DFT results

Q: What does r²SCAN+U+rVV10 give for Br8 Co2 Fr3 (No. 166)?
A: The unsigned on-site spin magnetic moment (Co, w/ SOC) is 2.50 μ_B and the net spin moment with SOC is 5.02 μB per formula unit.

Q: What does r2SCAN give for Ir1 Rh1 Y2 (No. 123)?
A: The unsigned on-site spin magnetic moment (Ir, w/ SOC) is 0.20 μ_B and the net spin moment with SOC is 0.14 μB per formula unit.

Q: What does r²SCAN+U give for Mo2 O8 Pu1 Rb1 (No. 164)?
A: The unsigned on-site spin magnetic moment (Pu, w/ SOC) is 4.21 μ_B and the net spin moment with SOC is 4.86 μB per formula unit.

Task: estimate the r2SCAN result for Sc3TaCo4 (P4/mmm).
Answer: unsigned on-site spin magnetic moment (Sc, w/ SOC) 0.32 μ_B, unsigned on-site spin magnetic moment (Ta, w/ SOC) 0.16 μ_B, unsigned on-site spin magnetic moment (Co, w/ SOC) 1.24 μ_B and net spin moment with SOC 2.30 μB per formula unit

Q: What does r²SCAN+U+rVV10 give for Ag1 Cl8 Mn1 Pb2 (No. 10)?
A: The unsigned on-site spin magnetic moment (Ag, w/ SOC) is 0.14 μ_B and the unsigned on-site spin magnetic moment (Mn, w/ SOC) is 4.37 μ_B.

Task: estimate the r2SCAN result for Co1 Pt1 Rh1 (No. 107).
Answer: unsigned on-site spin magnetic moment (Co, w/ SOC) 2.28 μ_B, unsigned on-site spin magnetic moment (Rh, w/ SOC) 0.92 μ_B, unsigned on-site spin magnetic moment (Pt, w/ SOC) 0.37 μ_B and net spin moment with SOC 3.44 μB per formula unit